When Ir₁₀CoNi in I4/mmm is calculated with HISS (remark: doubtful: the cell isn't fully relaxed; another spin order may be lower), the net magnetic moment per formula unit is 4.68 μB.
We ran r²SCAN on YCuSeS in P3m1 and found that its magnetic moment is 0.00 μB/formula unit.
When antifluorite Rb2O in Fm-3m is calculated with r²SCAN, the net moment is 0.00 μB/formula unit.
When KNa₂Bi₃ in P4/mmm is calculated with r²SCAN+rVV10, the total spin moment per formula unit is 0.00 μB.
When TaSb in P6₃/mmc is calculated with r²SCAN+rVV10, the net moment per formula unit is 0.00 μB.
We ran r²SCAN+rVV10 on CoRhO₂(OH)₂ in Cm and found that its magnetic moment is 0.00 μB/formula unit.
We ran r²SCAN on Zr₅Ge₄ in Cmce and found that its total magnetic moment is 1.02 μB/formula unit.
We ran r²SCAN on Ga₈Sn₂O₁₅ in C2/c and found that its net magnetic moment is 0.00 μB per formula unit.
We ran PBE+U on pyrophanite (MnTiO3) in R-3 and found that its total spin moment is 0.00 μB/formula unit.
We ran AM05 on NiFe₃O₆ in Cmmm (remark: not the ground state) and found that its magnetic moment is 6.49 μB/formula unit.
We ran r²SCAN on Fe₂N in P-3m1 and found that its magnetic moment per formula unit is 0.00 μB.
We ran r²SCAN on LiBVO₄ in Pnma (remark: another spin order may be lower) and found that its net magnetic moment is 1.00 μB/formula unit.